Simulation summary

| formula | symmetry | theory | result |
|---|---|---|---|
| YGaO2 | P31m | r2SCAN | formation energy per atom -2.75 eV/atom |
| Ba4ZrTi3O12 | R-3m | r2SCAN | me* 0.88 m0 |
| α-diplatinum silicide | - | WC | average DOS within approximately ±0.4 eV of the Fermi level 0.266 states/eV per atom |
| Y2Mg3Ni2 | Cmmm | r2SCAN | distance between nearest nickel atoms 2.45 Å; first-neighbor distance r(Y–Ni) 2.78 Å; first-neighbor distance r(Mg–Ni) 2.86 Å; distance between nearest magnesium atoms 3.16 Å |